First-principles data

DFT-r2SCAN run on Mg2Pt3Au3 (No. 47) finished: n(Pt 5d) per atom summed over filled states = 9.3, barycentre of the filled part of the Pt 5d band referenced to the Fermi energy = -2.72 eV, n(Au 5d) per atom summed over filled states = 9.7, barycentre of the filled part of the Au 5d band referenced to the Fermi energy = -4.60 eV
DFT-r2SCAN run on Ba5Sn2As (No. 140) finished: n(As 4s) per atom summed over filled states = 1.9, barycentre of the filled part of the As 4s band referenced to the Fermi energy = -9.95 eV, n(As 4p) per atom summed over filled states = 4.9, barycentre of the filled part of the As 4p band referenced to the Fermi energy = -1.94 eV